First-principles data

When triclinic niobium trisulfide is calculated with r²SCAN+SOC (remark: The undoped crystal's own electrons and holes change the coefficient by 10 μV/K or more up to 10¹⁹ per cm³ at 600 K and up to 10²⁰ at 900 K, and the second set's often at heavier doping and lower temperature too. Those values, of which some even have their sign reversed, hang on the gap, and on giving electrons and holes the same relaxation time. r2SCAN usually makes a gap too narrow. HSE06 gives these bands a gap of 1.09 eV), the undoped conductivity over relaxation time (300 K) is 0.00066 ×10¹⁸ per Ω m s, the undoped conductivity over relaxation time (600 K) is 0.15 ×10¹⁸ per Ω m s and the undoped conductivity over relaxation time (900 K) is 1.2 ×10¹⁸ per Ω m s.
When the (10-14) surface plane of rhombohedral SrZrN2 (space group R-3m, rhombohedral) is calculated with DFT-r2SCAN, the surface ionization energy is 2.98 eV.
We ran r²SCAN+rVV10 with HSE06 band edges on H_i in trigonal Mo2Se3S (space group P3m1, trigonal) (optimal growth conditions for forming the defect) (remark: further charges may be stable) and found that its formation energy with Fermi level at valence band top (charge +1) is 1.20 eV and its formation energy with Fermi level at valence band top (charge -1) is 3.31 eV.
When tetragonal sodium hexafluoroaluminate (space group I4/mmm, tetragonal) (at 5 GPa) is calculated with HSE06+BSE, the binding energy of the lowest direct exciton is 1.895 eV, the energy of the lowest bright exciton is 6.313 eV and the refractive index at 589 nm with excitons is 1.377. As measured, Na3AlF6 (cryolite) at ambient pressure has a refractive index of 1.339 (at 589 nm, single listed value).
When Ba2ScAlSe5 (space group Cmc21) (at 600 K) is calculated with r²SCAN+rVV10, the frequency below which heat is carried (50%) is 38 cm-1 and the frequency below which heat is carried (90%) is 121 cm-1.
When orthorhombic Zr2NiIr (space group Amm2, orthorhombic) is calculated with DFT-r2SCAN, the permittivity at 633 nm (ε1) is -0.57 and the permittivity at 633 nm (ε2) is 22.
We ran DFT-r2SCAN on triclinic Li2CeAlH8 (space group P-1, triclinic) and found that its energy above hull is 53 meV/atom, its cohesive energy is 2.82 eV/atom and its density is 2.81 g/cm³.
We ran r²SCAN+U on trigonal KLiNpBr6 (space group P-31c, trigonal) and found that its field gradient Vzz (K) is -0.50 ×10²¹ V/m², its field gradient's asymmetry (K) is 0.00, its quadrupole coupling size (K) is 0.723 MHz, its highest NQR line (K) is 0.361 MHz, its field gradient Vzz (Li) is 0.00 ×10²¹ V/m² and its field gradient Vzz (Br) is 10.8 ×10²¹ V/m².
We ran r²SCAN+rVV10 on trigonal Rb3Bi2Cl9 (space group P321, trigonal) and found that its energy above hull is 34 meV/atom, its cohesive energy is 3.11 eV/atom, its density is 3.66 g/cm³ and its formation energy with spin-orbit coupling is -1.664 eV/atom.
When trigonal CsCdAlCl6 (space group P312, trigonal) is calculated with r²SCAN+rVV10, the electron density of states mass is 0.55 m_e, the effective density of conduction states at 300 K is 1e+19 per cm³, the distance to the next conduction band is 0.86 eV, the hole mass is 8.1 m_e, the hole density of states mass is 23 m_e and the effective density of valence states at 300 K is 2.8e+21 per cm³.
When Nb2MnPt9 (space group P4/mmm) is calculated with DFT-PBEsol, the net moment is 0.42 μB per atom.
When Ge35Sb6Te59 glass (at.%) is calculated with r²SCAN+rVV10 (remark: a learned potential made the glass), the density is 5.549 g/cm³, the Young's modulus is 24.674 GPa, the mean coordination is 2.807, the mean bond length is 2.737 Å and the formation energy is 0.049 eV/atom.
We ran r²SCAN+rVV10 on MgPdF6(21-3-2) with a hexagonal carbon(0001) overlayer, lattice match 2 (remark: this method failed a lab check: work of separation) and found that its work of separation is 0.346 J/m².
When orthorhombic CaNi4Ir (space group Cmmm, orthorhombic) is calculated with DFT-r2SCAN, the magnetisation is 0.34 T and the spin polarisation at Fermi level is -42 %.
When Tl4UTe5 (space group I4/m) is calculated with r²SCAN+rVV10, the states at Fermi level with spin-orbit coupling is 0.42 per eV per atom.
We ran DFT-r2SCAN on orthorhombic NaCa2Ga2N2F (space group Cmcm, orthorhombic) and found that its net moment is 0.00 μB per atom.
When O vacancy in tetragonal YOF (space group P4/nmm) is calculated with r²SCAN with HSE06 band edges (remark: further charges may be stable), the transition level above valence band (-1/-2) is 6.14 eV and the transition level below conduction band (-1/-2) is 0.50 eV.
We ran DFT-r2SCAN on trigonal RbLiCrO4 (space group P31c, trigonal) and found that its mean on site force constant (Rb) is 33 N/m, its mean on site force constant (Li) is 74 N/m, its mean on site force constant (Cr) is 1028 N/m and its mean on site force constant (O) is 268 N/m.
We ran DFT-r2SCAN on tetragonal ZnMnGa4S8 (space group P-4, tetragonal) (T/K = 600) and found that its lattice thermal conductivity within one 100 nm grain (a) is 2.8 W/(m K), its lattice thermal conductivity within one 100 nm grain (b) is 2.8 W/(m K) and its lattice thermal conductivity within one 100 nm grain (c) is 3.8 W/(m K).
We ran r²SCAN+U on orthorhombic RbCdMoF6 (space group Imma, orthorhombic) and found that its energy above hull is 44 meV/atom and its density is 4.03 g/cm³.
When triclinic C15H17ClN2 (space group P-1, triclinic) is calculated with r²SCAN+SOC, the valence spin splitting is 0.00 meV, the valence spin splitting coefficient α is 0.00 eV Å, the conduction spin splitting is 0.00 meV and the conduction spin splitting coefficient α is 0.00 eV Å.
When Cu8Ga (space group I4/mmm) is calculated with DFT-r2SCAN, the lowest optical phonon at the zone centre (negative if imaginary) is 140.0 cm⁻¹.
When O_As in monoclinic Ca6Bi2AsP (space group P21/c, monoclinic) (optimal growth conditions for forming the defect) is calculated with r²SCAN+rVV10 with HSE06 band edges, the formation energy with Fermi level in mid gap is 1.30 eV.
We ran HSE06+SOC on holes in CaSnF6 (space group Fm-3m) (remark: The holes are so heavy that they may hop rather than move in bands, which the calculation assumes) and found that its highest power factor over relaxation time (300 K) is 27 ×10¹⁰ W/(m K² s), its highest power factor over relaxation time (600 K) is 31 ×10¹⁰ W/(m K² s) and its highest power factor over relaxation time (900 K) is 30 ×10¹⁰ W/(m K² s).
We ran r²SCAN+rVV10 on rhombohedral Mg2SBr2 (space group R-3m, rhombohedral) and found that its volume is 22.6 Å³ per atom.
We ran DFT-HSE06 on hexagonal RbZnAs (space group P63/mmc, hexagonal) and found that its calculated band gap is 0.96 eV.
When Ag2Zn2O3(O2) (space group P-4m2) is calculated with DFT-r2SCAN, the energy of formation is -0.72 eV per atom.
When the (100) surface plane of tetragonal La2SbN (space group P4/nmm, tetragonal) (outermost layer La2SbN, subsurface La2SbN) is calculated with r²SCAN+rVV10, the outer atoms move out from slab middle (Sb) is -0.08 Å and the outer atoms move out from slab middle (N) is -0.14 Å.
When calcium sulfide (100) contacted by tetragonal yttrium disilicide (001), lattice match 2 is calculated with r²SCAN+rVV10 with HSE06 band edges (remark: this method failed a lab check: a barrier's change between two metals on one substrate), the electron barrier is 1.52 eV and the hole barrier is 1.87 eV.
We ran r²SCAN+U on monoclinic LiVO2 (space group C2/m, monoclinic) (T/K = 300) and found that its median speed (heat carriers along the best direction) is 3.3 km/s and its median lifetime (heat carriers along the best direction) is 2.4 ps.
We ran DFT-r2SCAN on monoclinic Pd4Zn3In2 (space group C2/m, monoclinic) and found that its field gradient Vzz (In) is 6.63 ×10²¹ V/m², its field gradient's asymmetry (In) is 0.47, its quadrupole coupling size (In) is 124 MHz and its highest NQR line (In) is 20.3 MHz.
We ran DFT-r2SCAN on monoclinic Na2MnPuS4 (space group P2/m, monoclinic) and found that its electron mass (at 2° from a) is 19 m_e and its electron mass (along b) is 29 m_e.